r²SCAN predicts that orthorhombic AuCu2La in Cmcm, orthorhombic has a unit cell volume (Z = 4) of 323.7 Å³ and a volume per atom of 20.23 Å³. GGA-PBEsol predicts that La3MgTa5O18 in P321 has a unit-cell volume of 360.4 Å³, a number of formula units Z of 1 and a volume per atom of 13.35 Å³. r²SCAN predicts that TaNi14Ga in P4/mmm has a cell volume of 177.0 Å³ and a number of formula units Z of 1. r2SCAN+D3(BJ)-ATM gives monoclinic ordered YAgSe0.75S0.25Te in Pm, monoclinic a unit-cell volume (16 atoms) of 424.7 Å³. r²SCAN gives rhombohedral IrRu3Y2 in R-3m, rhombohedral a volume of the conventional unit cell (hexagonal axes, Z = 3) of 318.4 Å³. r²SCAN predicts that monoclinic Gd6H2C3O in C2/m, monoclinic has a cell volume of 394.6 Å³, a number of atoms in the cell of 24 and a volume per atom of 16.44 Å³. r2SCAN+rVV10 gives monoclinic ErSm2Tl3Se6 in C2/m, monoclinic a unit-cell volume of 696.2 Å³, a number of formula units Z of 2 and a volume per atom of 29.01 Å³. r2SCAN+SOC predicts that rhombohedral AlAg2AuSc4 in R-3m, rhombohedral has a volume of the unit cell (hexagonal axes) of 471.7 Å³, a number of atoms in the cell of 24 and a volume per atom of 19.65 Å³. r²SCAN gives tetragonal Fe2MnCoN4 in I-42m, tetragonal a unit cell volume of 168.8 Å³ and a number of atoms in the cell of 16. r²SCAN gives tetragonal Sn4Co in I4_1/acd, tetragonal a conventional cell volume of 891.6 Å³ and a number of atoms in the cell of 40. r²SCAN gives orthorhombic Pt2Nb in Cmcm, orthorhombic a cell volume V (Z = 4) of 194.3 Å³ and a volume per atom of 16.20 Å³. r²SCAN gives V13Fe2 in P-1 a conventional cell volume (15 atoms) of 192.4 Å³. MACE-MPA-0 (machine-learned potential) gives tetragonal Al4V2Y in I4/mmm, tetragonal a unit cell volume of 238.6 Å³ and a number of atoms in the cell of 14. r2SCAN+U gives monoclinic GaCoLu2O6 in P2_1/c, monoclinic a volume of the conventional unit cell (Z = 2) of 205.8 Å³. HSE gives rhombohedral BiCuRb5Sb in R3m, rhombohedral a conventional cell volume (hexagonal axes, 24 atoms) of 1002 Å³. optPBE-vdW predicts that cubic GaCr4Mo in F-43m, cubic has a unit cell volume of 310.1 Å³ and a number of atoms in the cell of 24.